Calculations on Sc2InN3 (P-3m1) (ε_biax = -1.2% in the (0001) plane) with r2SCAN yield a lattice strain perpendicular to the (0001) planes of 0.587 %.
Calculations on NaAgSnCl6 (P-31c) with HSE06 yield a theoretical bandgap of 2.9 eV.
With r2SCAN, we obtain for K2ThW3O12 (R-3m) an electron DOS mass mde of 7.4 mₑ, a Nc at 300 K of 5.1e+20 per cm³, a CB1–CB2 separation of 0.00 eV, a hole effective mass of 2.2 mₑ, a valence-band density-of-states effective mass of 6.8 mₑ and a Nv at 300 K of 4.5e+20 per cm³.
With r2SCAN, we obtain for Mn6FeZnN2 (P4/mmm) a Mn 3d orbital occupancy per atom of 5.6, a barycentre of the filled part of the Mn 3d band referenced to the Fermi energy of -3.25 eV, a Fe 3d orbital occupancy per atom of 6.7, a barycentre of the filled part of the Fe 3d band referenced to the Fermi energy of -2.88 eV, a Zn 3d orbital occupancy per atom of 10 and a barycentre of the filled part of the Zn 3d band referenced to the Fermi energy of -7.54 eV.
Calculations on Cu vacancy in CuZn2AlSe4 (I-42m) with r2SCAN with HSE06 band edges yield a (0/−) CTL above the VBM of 0.11 eV and a (0/−) CTL below the CBM of 2.13 eV.
Calculations on O-site Cl (ClO) in majindeite (Mg2Mo3O8) (at (0, 0, 0.05) on Wyckoff site 2a, growth optimized to form this defect) with r2SCAN with HSE06 band edges yield a defect formation enthalpy with the Fermi energy at midgap of 0.96 eV.
Calculations on holes in α-lead monoxide (P4/nmm) with HSE06 + SOC yield a S (600 K, doping 1e+18 cm⁻³) of 678 uV/K, a S (600 K, doping 1e+19 cm⁻³) of 479 uV/K, a S (600 K, doping 1e+20 cm⁻³) of 281 uV/K and a S (600 K, doping 1e+21 cm⁻³) of 93 uV/K.
Calculations on the (010) facet of Cd2GaAsS2 (Pmn2_1) with r2SCAN+rVV10 yield a surface energy σ of 0.6 J m⁻².